First-principles data

According to PBE, the Ni-Cu-In compound NiCuIn4 [I422] has a cell volume of 234.1 Å³, a number of formula units Z of 2 and a volume per atom of 19.51 Å³. At the SevenNet-0 (machine-learned potential) level, Sr5Te3SSe [Cm] shows a unit cell volume (20 atoms) of 693.6 Å³. According to PBE, dicopper tin trisulfide (Cu2SnS3) [Cc] has a conventional cell volume (24 atoms) of 494.6 Å³ and a volume per atom of 20.61 Å³. According to PBEsol, VRuCuZn [F-43m] has a cell volume V of 204.6 Å³ and a number of atoms in the cell of 16. According to CHGNet 0.3.0 (machine-learned potential), Hg2ZnSe3 (mercury zinc selenide) [P3m1] has a cell volume (6 atoms) of 169.2 Å³. According to LDA, WZn6 [Fm-3m] has a unit-cell volume (28 atoms) of 418.9 Å³. According to SevenNet-0 (machine-learned potential), ordered Li0.5Na0.5O [P4/mmm] has a unit cell volume of 48.16 Å³, a number of atoms in the cell of 4 and a volume per atom of 12.04 Å³. At the r2SCAN level, RuRh5Pt2 [I4/mmm] shows a unit cell volume (Z = 2) of 225.3 Å³. At the HSE06 level, bismuth copper oxytelluride (BiCuOTe) [P4/nmm] shows a unit-cell volume of 155.7 Å³ and a number of atoms in the cell of 8. At the r2SCAN level, Mo6Fe7 [R-3m] shows a unit-cell volume (hexagonal axes, 39 atoms) of 518.3 Å³. At the HSE06 level, LuScMn4C4 [F222] shows a unit cell volume (40 atoms) of 426.6 Å³ and a volume per atom of 10.66 Å³. At the PBE level, YB3 (yttrium boride) [Pbam] shows a conventional cell volume (Z = 4) of 184.3 Å³ and a volume per atom of 11.52 Å³. At the PBE+D3(BJ) level, HfZrV2S8 (hafnium zirconium vanadium sulfide) [P2/m] shows a volume of the conventional unit cell of 225.4 Å³ and a number of formula units Z of 1. At the SCAN+rVV10 level, the Mg-La-Pt compound Mg2LaPt2 [I4/mmm] shows a unit cell volume (10 atoms) of 205.8 Å³. According to r2SCAN, palladium ditelluride (PdTe2) [Pa-3] has a volume of the conventional unit cell of 296.6 Å³ and a number of atoms in the cell of 12. According to r2SCAN, MgSiS3 [C2/c] has a unit cell volume (Z = 8) of 796.7 Å³.